monoclinic ZnNa2Ge2S6 (space group No. 9) by DFT-r2SCAN -> strongest infrared line 341 cm-1, strongest infrared line's intensity 336 km/mol, total infrared intensity 2884 km/mol, highest polar longitudinal frequency 443 cm-1
Sr3SiH2 (space group Cmcm) by r2SCAN+rVV10 -> mean Bader basin volume (Sr) 22.1 Å³, mean Bader basin volume (Si) 59.3 Å³, mean Bader basin volume (H) 12.0 Å³
MgAu4Sn (space group F-43m) by MACE-MPA-0 (machine-learned potential) -> bulk modulus 84 GPa
VGa3 (space group I4/mmm) by DFT-r2SCAN -> states at the Fermi level 0.19 per eV per atom
RbY2Cu3S5 (space group Cmcm) by DFT-r2SCAN -> electron mass (along a) 0.32 m_e, electron mass (along c) 2.0 m_e, electron mass (along b) 2.0 m_e
tetragonal InZn2AgTe4 (space group No. 121) by r2SCAN, without spin-orbit coupling, averaged at 300 K, over all directions -> mean hole mass 0.51 mₑ
monoclinic indium gallium zinc oxide (InGaZnO4) (space group No. 10), interstitial Sn (Sn_{i}) diffusion, ordered crystalline, 4+ charge state by DFT-HSE06 (remark: In r2SCAN a form with the displaced host atom further from the guest, or the host further rearranged, lies up to 0.9 eV below the lowest compact form) -> migration barrier (along [0 1 0]) 1.31 eV
orthorhombic La2Si3 (space group No. 44) by rSCAN -> energy of formation -0.71 eV per atom